Computed values

Q: What does PET-OMAD-S (machine-learned potential) give for AsGaIn2P2 in I-4m2?
A: The volume of the unit cell is 293.1 Å³ and the number of formula units Z is 2.

Task: estimate the PET-OMat-S (machine-learned potential) result for Ga4GeLaRhSi in P4mm.
Answer: volume of the unit cell 153.5 Å³ and number of atoms in the cell 8

Q: What does SevenNet-l3i5 (machine-learned potential) give for FeNiB2 in Pmc21?
A: The volume of the unit cell is 64.88 Å³, the number of atoms in the cell is 8 and the volume per atom is 8.110 Å³.

Task: estimate the DFT (r2SCAN) result for TiSnTe2Se2 in C2.
Answer: volume of the unit cell 413.6 Å³ and number of formula units Z 2

Task: estimate the r²SCAN+rVV10 result for ILa3O3Te in P4/nmm.
Answer: volume of the unit cell 378.9 Å³, number of atoms in the cell 16 and volume per atom 23.68 Å³

Task: estimate the PBE+U result for Co3GaInO6 in Cm.
Answer: volume of the unit cell (Z = 2) 268.2 Å³ and volume per atom 12.19 Å³

Q: What does DFT (r2SCAN) give for ScRh2Sn2 in Pmmn?
A: The volume of the unit cell (Z = 2) is 191.6 Å³.

Task: estimate the hybrid DFT (HSE06) result for Mg8Zn3O11 in R-3m.
Answer: volume of the unit cell (hexagonal axes, 66 atoms) 621.1 Å³